According to PBE+D3(BJ), NbSe2 (No. 194) has a conventional cell volume of 127.6 Å³ and a number of formula units Z of 2.

According to DFT-PBEsol, Sr2ZnPAs (No. 11) has a conventional cell volume (Z = 2) of 268.6 Å³.

At the PET-MAD-S 1.6 (machine-learned potential) level, Sr2AuAs (No. 225) shows a conventional cell volume (Z = 4) of 440.4 Å³ and a volume per atom of 27.53 Å³.

According to r2SCAN+D4, C14H6N6Se (No. 1) has a conventional cell volume (Z = 2) of 551.3 Å³.

According to DFT-PBEsol, W3Nb (Pm-3m) has a conventional cell volume of 65.91 Å³ and a number of formula units Z of 1.

According to DFT-r2SCAN, VMoAl3Si (Pc) has a conventional cell volume (12 atoms) of 176.2 Å³.

At the DFT-PBEsol level, Sc2CoAl (P4/mmm) shows a conventional cell volume of 67.49 Å³ and a number of formula units Z of 1.

According to rSCAN, Li2AuAgCd4 (No. 160) has a conventional cell volume (hexagonal axes, Z = 3) of 439.7 Å³.

According to PW91, HfZrCN (No. 123) has a conventional cell volume of 49.46 Å³ and a number of formula units Z of 1.

At the PET-OMat (a learned potential that was trained on PBE), at its own relaxed structure and not DFT's level, Zr5Pb3 (No. 193) shows a conventional cell volume of 380.0 Å³ and a number of formula units Z of 2.

At the DFT-r2SCAN level, Y2Rh2In (No. 71) shows a conventional cell volume of 212.6 Å³ and a number of formula units Z of 2.

According to DFT-HSE06, Ti2RhPtGe2 (No. 187) has a conventional cell volume of 89.06 Å³, a number of atoms in the cell of 6 and a volume per atom of 14.84 Å³.